DFT results

* monoclinic bismuth selenite (Bi2(SeO3)3) (space group P2_1/c), (100) slab, terminated by O over Se: r2SCAN offset of the empty surface band minimum below the bulk CBM 0.15 eV, scalar surface stress ½ Tr f (positive if tensile) 0.4 N/m
* monoclinic SrP7 (space group P2_1/c), (001) slab, terminated by P over Sr: r2SCAN offset of the empty surface band minimum below the bulk CBM 0.56 eV, scalar surface stress ½ Tr f (positive if tensile) 0.3 N/m
* tetragonal AgCu2TaS4 (space group P-42m), (100) slab, terminated by half a plane of Cu over 2 S: r2SCAN offset of the empty surface band minimum below the bulk CBM 0.36 eV, scalar surface stress ½ Tr f (positive if tensile) 0.0 N/m
* monoclinic MgSiAsP (space group Cc), (010) slab, terminated by P over Si: r2SCAN offset of the empty surface band minimum below the bulk CBM 0.25 eV, scalar surface stress ½ Tr f (positive if tensile) 0.7 N/m